DFT results

According to r²SCAN+rVV10, Pnma CaZrO3(100) on Fm-3m Ir(100) (remark: this method missed its lab check) has an out-of-plane static permittivity of the film's bulk crystal of 28.4 and a surface-normal component of the film material's bulk electronic dielectric tensor of 4.32. At the r2SCAN level, a (001) slab of α-YSF (space group P4/nmm) (S-terminated, with Y beneath, from the bulk band edges) shows a CBM depth below vacuum of 5.1 eV. According to r2SCAN, CaTi2O2(PO4)2 (space group Fdd2) has an EFG tensor eigenvalue Vzz for Ca of 3.80 ×10²¹ V/m², an electric field gradient asymmetry η at the calcium nucleus of 0.25, an absolute value of eQV_zz/h at the calcium nucleus of 3.75 MHz, a maximum calcium nuclear quadrupole resonance (NQR) frequency of 0.798 MHz, an EFG tensor eigenvalue Vzz for Ti of -14.2 ×10²¹ V/m² and an electric field gradient asymmetry η at the titanium nucleus of 0.21. According to r²SCAN with HSE06 band edges, H in an interstitial position in orthorhombic GaInZnO4 (space group Cmcm) has a (+/0) thermodynamic transition level above the valence band edge of 2.72 eV and a (+/0) thermodynamic transition level below the conduction band edge of 0.02 eV. At the HSE06 + spin-orbit coupling level, positive charge carriers (holes) in orthorhombic Rb2O2 (space group Immm) shows a thermopower S with 1e+18 carriers/cm³ at 600 K of 722 μV/K, a thermopower S with 1e+19 carriers/cm³ at 600 K of 524 μV/K, a thermopower S with 1e+20 carriers/cm³ at 600 K of 328 μV/K and a thermopower S with 1e+21 carriers/cm³ at 600 K of 152 μV/K. At the HSE06 level, orthorhombic La3MgS (space group Pmmm) shows a ΔHf of -0.9 eV/atom. According to r2SCAN, cubic CoSe2 has a partial DOS of Co 3d states at EF per eV and Co atom of 0.33 and a partial DOS of Se 4p states at EF per eV and Se atom of 0.21. At the HSE06 level, tetragonal Ru3Zr5 (space group P4/mmm) (uniaxially strained by -1.5% along [110]) shows a volume of 18 A^3/atom. At the r2SCAN level, hexagonal In3PtPd2Sc3 (space group P-62m) shows an elastic stiffness constant C11 of 167 GPa, an elastic stiffness constant C12 of 103 GPa, an elastic stiffness constant C13 of 92.9 GPa, an elastic stiffness constant C33 of 109 GPa and an elastic stiffness constant C44 of 42.3 GPa. At the r²SCAN + spin-orbit coupling level, V6CoAs (space group Pm-3) shows a spin-only saturation magnetization μ₀M_s of 0.26 T. According to r²SCAN with HSE06 band edges, C substituting for O in monoclinic SbO2F (space group Cc) (4a site at (0.24, 0.38, 0.26)) (remark: further charges may be stable) has a luminescence band width at 300 K for capture of a hole by the defect with charge +2 of 0.62 eV. At the r2SCAN level, orthorhombic Sn3Hf (space group Cmmm) shows a magnetization M of 0.0 μB per atom. According to r2SCAN, Si-site Bi at the interface of TiSi2(010) (C54 structure) with silicon (001) (0.67 × 10¹⁴ atoms per square centimeter) (remark: the contact is strongly strained; the reference site may not be converged; an idealized interface; this method failed its lab check) has an energy of segregation from the silicon interior to the interface of -1.10 eV and an interface segregation energy relative to bulk C54-TiSi2 of -1.13 eV. According to r²SCAN and r²SCAN+rVV10, GeS (space group Imm2) (remark: signs depend on the cell's orientation) has a linear EO (Pockels) coefficient r23 of 10.7 pm/V, a linear EO (Pockels) coefficient r33 of -6.43 pm/V, a linear EO (Pockels) coefficient r51 of -3.33 pm/V, a linear EO (Pockels) coefficient r13 of -2.24 pm/V and a linear EO (Pockels) coefficient r42 of 0.47 pm/V. According to r²SCAN+rVV10, orthorhombic AgTlRb2Cl4 (space group Cmcm) has a formation energy relative to the convex hull of 63 meV/atom, an E_coh per atom of 3.11 eV/atom, a calculated density of 4.10 g/cm^3 and an energy of formation including the spin-orbit interaction of -1.533 eV/atom. At the r²SCAN+U level, NiWO4 (space group P2/c) shows a magnitude of the spin contribution to the nickel magnetic moment in the presence of SOC of 1.70 μ_B. According to r²SCAN+rVV10 with HSE06 band edges, Fm-3m MgS(100) on Fddd BaAu2P4(111) has a VBO (MgS relative to BaAu2P4) of -1.78 eV and a CBO (MgS relative to BaAu2P4) of 1.29 eV. According to r2SCAN, orthorhombic Nb3TaZr (space group Cmcm) has an absolute value of eQV_zz/h at the tantalum nucleus of 169 MHz and a maximum tantalum nuclear quadrupole resonance (NQR) frequency of 34.7 MHz. According to r²SCAN+U, SrTi4O8 (space group P-1) has a formation energy relative to the convex hull of 78 meV/atom and a calculated density of 3.63 g/cm^3. According to r2SCAN, orthorhombic AuTi3 (space group Cmcm) (spin polarization neglected) has a calculated density of 8.39 g/cm^3, an E_coh per atom of 4.64 eV/atom and a total density of states (TDOS) at EF of 0.794 per eV per atom. At the r²SCAN+U level, rhombohedral Mn3TeO6 (space group R-3) shows a magnitude of the spin contribution to the manganese magnetic moment in the presence of SOC of 4.19 μ_B. At the r2SCAN level, the (111) surface of CmO2 (space group Fm-3m) (9.3 Å film) (remark: doubtful) shows a vacuum work function of 5.6 eV. According to r²SCAN+rVV10, triclinic C12H9BrN2O2S (space group P-1) has a formation energy relative to the convex hull of 297 meV/atom, an E_coh per atom of 5.05 eV/atom and a calculated density of 1.88 g/cm^3. At the r2SCAN level, Cr3RuN (space group Pm-3m) shows a maximum local magnetic moment of 2.06 μ_B, a magnetization of 0.00 T, a magnitude of the spin polarization at the Fermi level of 0.00 % and an energy of the lowest non-ferromagnetic order relative to the ferromagnetic state of -217.3 meV per magnetic atom.